Task: estimate the r²SCAN+U with spin–orbit coupling result for strontium nickelate in No. 186.
Answer: intrinsic conductivity per unit relaxation time (σ/τ) at T = 900 K 0.00020 ×10¹⁸ per Ω m s

Task: estimate the PBEsol result for CaCdF4 in No. 59 (superlattice, 2/2 stacking).
Answer: V/N 13.2 A^3/atom

Task: estimate the r2SCAN result for Yb5Pt2 in No. 15.
Answer: shear elastic modulus 22.7 GPa, Young's modulus 59.2 GPa, Poisson ratio (ν) 0.30, density 11.1 g cm⁻³, K 48.7 GPa and AU 0.50

Q: What does r²SCAN+rVV10 give for C14H10N2NiO4S4 in No. 2?
A: The principal EFG component Vzz at the N site is 1.98 ×10²¹ V/m², the EFG asymmetry parameter η at the N site is 0.53, the N quadrupolar coupling constant CQ (absolute value) is 0.977 MHz, the highest-frequency N NQR line is 0.862 MHz, the principal EFG component Vzz at the Ni site is -12.7 ×10²¹ V/m² and the EFG asymmetry parameter η at the Ni site is 0.06.

Task: estimate the r2SCAN result for ScZr3 in No. 44.
Answer: reflectivity (450 nm) 60 %, reflectivity (550 nm) 63 %, reflectivity (633 nm) 61 % and reflectivity (650 nm) 60 %

Task: estimate the r²SCAN+rVV10 result for La8CSe4S3 in No. 166.
Answer: principal EFG component Vzz at the C site 0.06 ×10²¹ V/m², EFG asymmetry parameter η at the C site 0.00, principal EFG component Vzz at the S site -0.24 ×10²¹ V/m², EFG asymmetry parameter η at the S site 0.95, S quadrupolar coupling constant CQ (absolute value) 0.394 MHz and highest-frequency S NQR line 0.225 MHz

Q: What does r2SCAN give for ScTiRh6 in P4/mmm?
A: The unscreened free-carrier plasma energy ħω_p is 5.72 eV, the minimum Drude plasma frequency over polarization directions is 5.48 eV, the lowest bulk plasmon energy is 9.74 eV, the localized surface plasmon resonance quality factor −ε1/ε2 at 633 nm is 0.32, the opaque-surface solar absorptance α_sol is 31 % and the daylight transmittance of a 10 nm film is 15 %.

Task: estimate the r²SCAN with spin–orbit coupling result for Na4ZnP2 in No. 166.
Answer: valence-band spin splitting 0.00 meV, valence-band linear Rashba/Dresselhaus spin-splitting coefficient 0.00 eV Å, SOC-induced conduction-band spin splitting 0.00 meV and conduction-band spin-splitting coefficient α 0.00 eV Å